First-principles data

At the r2SCAN0 level, Bi2ZnB2O7 (Pba2) shows a volume of the unit cell of 576.5 Å³, a number of formula units Z of 4 and a volume per atom of 12.01 Å³. At the DFT-HSE06 level, BaCu4P2 (Cmmm) shows a conventional cell volume (Z = 2) of 248.8 Å³ and a volume per atom of 17.77 Å³. At the r2SCAN+rVV10 level, Na2LiAlF6 (Pna2_1) shows a unit-cell volume of 450.0 Å³ and a number of atoms in the cell of 40. At the DFT-r2SCAN level, Cs2Co2Sn3O10 (C2/m) shows a unit-cell volume (34 atoms) of 450.2 Å³ and a volume per atom of 13.24 Å³. According to DFT-r2SCAN, K2Sr2ThO5 (C2/m) has a unit cell volume of 354.0 Å³ and a number of formula units Z of 2. According to rev-vdW-DF2, 2H-MoTe2 has a cell volume V (Z = 2) of 153.1 Å³. According to DFT-PBEsol, CsKAg2F6 (I422) has a volume of the unit cell of 332.4 Å³ and a number of formula units Z of 2. According to DFT-r2SCAN, KLi6RuO6 (R-3m) has a volume of the unit cell (hexagonal axes) of 406.6 Å³ and a number of atoms in the cell of 42.